LaPdMnGe2 (space group I-4m2), at 5 GPa by PBEsol+DMFT → max. long-lived d moment (PM state) 3.200 μ_B, max. instantaneous d moment 3.422 μ_B
MnSe2 (space group Cmmm, #65) by PBEsol+DMFT → max. long-lived d moment (PM state) 3.294 μ_B, max. instantaneous d moment 3.538 μ_B
LaNiGa3 (space group I4mm, #107), uniaxial [001] strain of -0.75% by PBEsol+DMFT → max. long-lived d moment (PM state) 0.039 μ_B, max. instantaneous d moment 0.983 μ_B, mass enhancement m*/m 1.088
InFeF6 (space group P-1, #2) by PBEsol+DMFT → max. long-lived d moment (PM state) 4.805 μ_B, max. instantaneous d moment 4.823 μ_B
B20 MnSi (space group P213, #198), -0.5% equibiaxial strain in (110) by PBEsol+DMFT → max. long-lived d moment (PM state) 0.650 μ_B, max. instantaneous d moment 1.948 μ_B, mass enhancement m*/m 1.801
DyRh2Si2 (space group I4/mmm, #139), (100) face, 4.0 Å thick by PBEsol+DMFT → max. long-lived d moment (PM state) 0.050 μ_B, max. instantaneous d moment 1.140 μ_B, mass enhancement m*/m 1.036
FeB-type TiSi (space group Pnma), +1% biaxial strain in the (001) plane by PBEsol+DMFT → max. long-lived d moment (PM state) 0.029 μ_B, max. instantaneous d moment 1.637 μ_B, mass enhancement m*/m 1.142
CuAuF5 (space group C2/c, #15), oxygen at the fluorine position (next to 1 Au), 1 in every 20 substituted by PBEsol+DMFT → max. long-lived d moment (PM state) 0.975 μ_B, max. instantaneous d moment 1.010 μ_B
FeIrGa (space group P-62m), (10-10) surface, 10.3 Å film by PBEsol+DMFT → max. long-lived d moment (PM state) 2.439 μ_B, max. instantaneous d moment 2.729 μ_B
Co3Zn (space group P-6m2) by PBEsol+DMFT → max. long-lived d moment (PM state) 0.733 μ_B, max. instantaneous d moment 1.616 μ_B, mass enhancement m*/m 2.214
MoZn2Al (space group P4/mmm, #123) by PBEsol+DMFT → max. long-lived d moment (PM state) 0.300 μ_B, max. instantaneous d moment 1.705 μ_B, mass enhancement m*/m 1.222
NbS2 (space group P-6m2, #187) by PBEsol+DMFT → max. long-lived d moment (PM state) 0.237 μ_B, max. instantaneous d moment 1.689 μ_B, mass enhancement m*/m 1.160
Fe4Co5 (space group I4/mmm, #139) by PBEsol+DMFT → max. long-lived d moment (PM state) 2.231 μ_B, max. instantaneous d moment 2.580 μ_B
NiSbSe4 (space group C2/m, #12) by PBEsol+DMFT → max. long-lived d moment (PM state) 0.211 μ_B, max. instantaneous d moment 1.106 μ_B, mass enhancement m*/m 1.178
Bi2CuO4 (space group I4/mmm, #139), aluminum at the copper position, 1 in every 5 substituted by PBEsol+DMFT → max. long-lived d moment (PM state) 0.112 μ_B, max. instantaneous d moment 0.640 μ_B
cherepanovite (RhAs) by PBEsol+DMFT → max. long-lived d moment (PM state) 0.061 μ_B, max. instantaneous d moment 1.192 μ_B, mass enhancement m*/m 1.093